{"compound": "rhombohedral ordered CaI0.5Br1.5", "space_group": "R-3m", "method": "r2SCAN+rVV10", "density of states effective mass for electrons [m_0]": 0.70, "conduction band effective density of states Nc at 300 K [cm^-3]": 1.5e+19, "energy difference between the first and second conduction bands [eV]": 0.17, "effective mass of holes [m_0]": 1.2, "mdh* [m_0]": 1.4, "Nv at 300 K [cm^-3]": 4.1e+19}
{"compound": "1L-ZrNBr/1L-In2Se3-oct", "method": "r2SCAN+rVV10", "binding energy Eb [meV/Å²]": 12.7, "van der Waals gap [Å]": 3.54, "interface dipole [eV]": -0.0811}